First-principles data

| formula | symmetry | method | remark | result |
|---|---|---|---|---|
| Mg2CdTeSe2 | Cmc21 | r2SCAN and r2SCAN+rVV10 | signs depend on the cell's orientation | ions' part of the Pockels coefficient (r33) 0.22 pm/V; ions' part of the Pockels coefficient (r42) 0.20 pm/V; ions' part of the Pockels coefficient (r23) 0.09 pm/V; ions' part of the Pockels coefficient (r51) 0.01 pm/V; ions' part of the Pockels coefficient (r13) -0.02 pm/V |
| ordered Mg0.5Cd0.5Te | Pmc21 | r2SCAN and r2SCAN+rVV10 | signs depend on the cell's orientation | ions' part of the Pockels coefficient (r33) 0.51 pm/V; ions' part of the Pockels coefficient (r23) -0.45 pm/V; ions' part of the Pockels coefficient (r51) -0.36 pm/V; ions' part of the Pockels coefficient (r13) -0.30 pm/V; ions' part of the Pockels coefficient (r42) -0.20 pm/V |
| AgBiSe2O8 | I-4 | r²SCAN | signs depend on the cell's orientation | ions' part of the Pockels coefficient (r13) 6.35 pm/V; ions' part of the Pockels coefficient (r51) 3.78 pm/V; ions' part of the Pockels coefficient (r41) 0.71 pm/V; ions' part of the Pockels coefficient (r63) -0.11 pm/V |
| SnGaAgTe4 | I-4 | r2SCAN and r2SCAN+rVV10 | signs depend on the cell's orientation | ions' part of the Pockels coefficient (r41) -2.13 pm/V; ions' part of the Pockels coefficient (r63) -0.55 pm/V; ions' part of the Pockels coefficient (r51) 1.53 pm/V; ions' part of the Pockels coefficient (r13) 0.45 pm/V |
| AsOF | Cc | r2SCAN and r2SCAN+rVV10 | signs depend on the cell's orientation | ions' part of the Pockels coefficient (r11) -4.67 pm/V; ions' part of the Pockels coefficient (r62) 1.25 pm/V; ions' part of the Pockels coefficient (r33) 0.98 pm/V; ions' part of the Pockels coefficient (r53) -0.69 pm/V; ions' part of the Pockels coefficient (r23) -1.15 pm/V; ions' part of the Pockels coefficient (r42) -0.49 pm/V |
| BeSnN2 | Pna21 | r²SCAN | signs depend on the cell's orientation | ions' part of the Pockels coefficient (r33) -2.01 pm/V; ions' part of the Pockels coefficient (r13) 1.03 pm/V; ions' part of the Pockels coefficient (r51) 0.56 pm/V; ions' part of the Pockels coefficient (r23) 0.78 pm/V; ions' part of the Pockels coefficient (r42) 0.61 pm/V |
| ZnInAlTe2Se2 | P1 | r2SCAN and r2SCAN+rVV10 | signs depend on the cell's orientation | ions' part of the Pockels coefficient (r63) 1.07 pm/V; ions' part of the Pockels coefficient (r52) 0.16 pm/V; ions' part of the Pockels coefficient (r41) 0.19 pm/V; ions' part of the Pockels coefficient (r11) 0.32 pm/V; ions' part of the Pockels coefficient (r53) 0.40 pm/V; ions' part of the Pockels coefficient (r42) -0.02 pm/V |
| BaLa2S4 | I-42d | r2SCAN and r2SCAN+rVV10 | signs depend on the cell's orientation | ions' part of the Pockels coefficient (r41) -0.66 pm/V; ions' part of the Pockels coefficient (r63) 0.44 pm/V |
| CaIn2SnO6 | R3 | r²SCAN | signs depend on the cell's orientation | ions' part of the Pockels coefficient (r33) -1.00 pm/V; ions' part of the Pockels coefficient (r13) -0.59 pm/V; ions' part of the Pockels coefficient (r11) -0.14 pm/V; ions' part of the Pockels coefficient (r51) 0.13 pm/V; ions' part of the Pockels coefficient (r41) 0.02 pm/V; ions' part of the Pockels coefficient (r22) 0.05 pm/V |
| Bi2GeO5 | Cm | r²SCAN | signs depend on the cell's orientation | ions' part of the Pockels coefficient (r11) -7.23 pm/V; ions' part of the Pockels coefficient (r33) -4.68 pm/V; ions' part of the Pockels coefficient (r42) -5.73 pm/V; ions' part of the Pockels coefficient (r31) 4.38 pm/V; ions' part of the Pockels coefficient (r62) 3.54 pm/V; ions' part of the Pockels coefficient (r13) 1.09 pm/V |
| MgCaSrSbAs | Cmc21 | r2SCAN and r2SCAN+rVV10 | signs depend on the cell's orientation | ions' part of the Pockels coefficient (r33) 0.99 pm/V; ions' part of the Pockels coefficient (r51) 0.41 pm/V; ions' part of the Pockels coefficient (r23) -0.83 pm/V; ions' part of the Pockels coefficient (r13) -0.32 pm/V; ions' part of the Pockels coefficient (r42) -0.34 pm/V |
| CuBaPS4 | I-4 | r2SCAN and r2SCAN+rVV10 | signs depend on the cell's orientation | ions' part of the Pockels coefficient (r51) 6.31 pm/V; ions' part of the Pockels coefficient (r41) 6.25 pm/V; ions' part of the Pockels coefficient (r13) 1.35 pm/V; ions' part of the Pockels coefficient (r63) 0.37 pm/V |
| Hf3SiO8 | I-42m | r²SCAN | signs depend on the cell's orientation | ions' part of the Pockels coefficient (r41) -1.27 pm/V; ions' part of the Pockels coefficient (r63) -0.76 pm/V |
| MgBiO2F | P4mm | r²SCAN | signs depend on the cell's orientation | ions' part of the Pockels coefficient (r33) 1.33 pm/V; ions' part of the Pockels coefficient (r51) 2.60 pm/V; ions' part of the Pockels coefficient (r13) 0.91 pm/V |
| ordered SiTe1.5S0.5 | Cm | r2SCAN and r2SCAN+rVV10 | signs depend on the cell's orientation | ions' part of the Pockels coefficient (r11) 0.12 pm/V; ions' part of the Pockels coefficient (r33) -0.31 pm/V; ions' part of the Pockels coefficient (r31) 0.01 pm/V; ions' part of the Pockels coefficient (r42) -0.13 pm/V; ions' part of the Pockels coefficient (r23) -0.18 pm/V; ions' part of the Pockels coefficient (r13) -0.37 pm/V |
| huntite-type YAl3B4O12 | - | r²SCAN | signs depend on the cell's orientation | ions' part of the Pockels coefficient (r11) 0.68 pm/V; ions' part of the Pockels coefficient (r41) 0.12 pm/V |
| ordered Hf0.5Zr0.5GeO4 | I-4m2 | r²SCAN | signs depend on the cell's orientation | ions' part of the Pockels coefficient (r51) 0.21 pm/V; ions' part of the Pockels coefficient (r13) -0.21 pm/V |